Calculated properties

Compound & Space group & Case & Theory & Remark & Result \\
\hline
Mn$_{2}$Cl$_{2}$BrI & Cm & 120° spiral magnetic order & optB86b-vdW+U & - & largest local spin magnetic moment μ$_{spin}$ 4.614 μ_B; energy relative to the solution from a ferromagnetic initial guess -0.296 meV per Mn atom \\
Ca2CuF8 & C2/m & - & LC-ωPBE & - & largest local spin magnetic moment μ$_{spin}$ 0.533 μ_B \\
WRu & Pm$\bar{3}$m & cell parameters taken from TiRu & HSE06 & doubtful & largest local spin magnetic moment μ$_{spin}$ 0.839 μ_B \\
La3TiAl2O9 & Cmmm & - & HSE06 & - & largest local spin magnetic moment μ$_{spin}$ 0.630 μ_B \\
AcMnTeO6 & P-31m & - & PBEsol & not the ground state & largest local spin magnetic moment μ$_{spin}$ 2.795 μ_B; relative energy vs. P312 ordering 137.6 meV atom⁻¹ \\
Pt4S3Se5 & - & Bi substituting for Pt (site 4 of 4) in a sheet, 12.5% Bi & r2SCAN & - & largest local spin magnetic moment μ$_{spin}$ 0.141 μ_B \\
H$_{4}$NiO$_{2}$F$_{2}$ & C2/m & - & vdW-DF & - & largest local spin magnetic moment μ$_{spin}$ 1.702 μ_B \\
Sr$_{2}$CaWN$_{4}$ & Pmn2$_{1}$ & neutral nitrogen vacancy (V$_\text{N}$) (site 1 of 3), 32 atoms per supercell & HSE06 & doubtful: the result may have an error that comes from the set-up or the analysis & largest local spin magnetic moment μ$_{spin}$ 0.034 μ_B \\
FeLa2O6Sn & R-3, #148 & - & HSEsol & not the ground state & largest local spin magnetic moment μ$_{spin}$ 3.589 μ_B \\
Ca$_{2}$MnI$_{6}$ & P$\bar{3}$1m & at a pressure of 0.5 GPa & rMGGAC & - & largest local spin magnetic moment μ$_{spin}$ 4.552 μ_B \\
La2FeAlO6 & C2/m & +1% biaxial strain in the (001) plane & r2SCAN & - & largest local spin magnetic moment μ$_{spin}$ 4.105 μ_B; E$_{strain}$ 2.593 meV atom⁻¹; avg. in-plane stress (+ = tension) 3.697 GPa \\
Ca$_{2}$FeAgO$_{6}$ & R$\bar{3}$ & cell parameters taken from Sr$_{2}$FeAgO$_{6}$ & HSE06 & - & largest local spin magnetic moment μ$_{spin}$ 2.932 μ_B; density of states N(E) averaged over approximately E$_{F}$ ± 0.2 eV 0.114 states/eV per atom; spin polarization around the Fermi energy 12.27 % \\